Si3Ge (P-4m2, no. 115); MACE-MPA-0 (machine-learned potential); unit-cell volume (4 atoms): 84.26 Å³
magnesium niobate (C2/m, no. 12); MACE-MPA-0 (machine-learned potential); unit-cell volume (18 atoms): 233.9 Å³
HfZrTi2Si4 (hafnium zirconium titanium silicide) (Pmmm, no. 47); PBEsol; unit-cell volume: 125.7 Å³; number of formula units Z: 1
VNiSi (F-43m); PET-OMat-S (machine-learned potential); unit-cell volume: 163.6 Å³; number of atoms in the cell: 12; volume per atom: 13.64 Å³
Cu5GaAl4 intermetallic (P4/mmm, no. 123); PET-OMat-S (machine-learned potential); unit-cell volume: 134.4 Å³; number of atoms in the cell: 10
MnP-type PtGe (Pnma); r2SCAN+D3(BJ)-ATM; unit-cell volume (8 atoms): 130.1 Å³; volume per atom: 16.26 Å³
Pb3S2Se (P3m1, no. 156); LDA; unit-cell volume (Z = 1): 194.0 Å³
RuIn3 intermetallic (P42/mnm, no. 136); PBEsol; unit-cell volume (16 atoms): 352.8 Å³
Ca2MgTeO6 (P21/c, no. 14); PBEsol; unit-cell volume: 233.2 Å³; number of formula units Z: 2
Co2SnAs (P21/c); r2SCAN+rVV10; unit-cell volume: 230.2 Å³; number of atoms in the cell: 16
ScZnAlSn intermetallic (Pmmm, no. 47); r²SCAN; unit-cell volume (4 atoms): 74.42 Å³
MgTi4InN2 (magnesium titanium indium nitride) (P-6m2, no. 187); PBEsol; unit-cell volume: 113.8 Å³; number of atoms in the cell: 8
orthorhombic dicalcium silicide (Pnma, no. 62); WC; unit-cell volume: 321.7 Å³; number of formula units Z: 4
LuI2 (P-3m1); r2SCAN+rVV10; unit-cell volume: 101.4 Å³; number of formula units Z: 1
Ge7Si5 (Pm, no. 6); GFN1-xTB (tight binding); unit-cell volume: 279.1 Å³; number of formula units Z: 1
L10 NiPd; PET-OMat-S (machine-learned potential); unit-cell volume: 26.35 Å³; number of formula units Z: 1; volume per atom: 13.17 Å³
Cu2Cd2O5 (copper cadmium oxide) (I41/amd, no. 141); r²SCAN; unit-cell volume: 453.6 Å³; number of formula units Z: 4; volume per atom: 12.60 Å³
Ba2BeN2 (barium beryllium nitride) (I4/mmm, no. 139); LDA; unit-cell volume (10 atoms): 193.8 Å³
Ga4Al3N2As5 (Imm2, no. 44); PBEsol; unit-cell volume (Z = 2): 527.2 Å³
CeEuAgTe3 (cerium europium silver telluride) (Cmcm, no. 63); r2SCAN+rVV10; unit-cell volume (24 atoms): 754.8 Å³
ZrCo2P2 (zirconium cobalt phosphide) (P-3m1, no. 164); r²SCAN; unit-cell volume (5 atoms): 69.55 Å³
Rb2SiO3 (Cmce); r²SCAN; unit-cell volume: 855.8 Å³; number of formula units Z: 8
In4Ga6ScAlN12 (Cm); GFN1-xTB (tight binding); unit-cell volume (Z = 2): 662.4 Å³; volume per atom: 13.80 Å³
barium iridate (Pm-3m, no. 221); BLYP; unit-cell volume (Z = 1): 70.05 Å³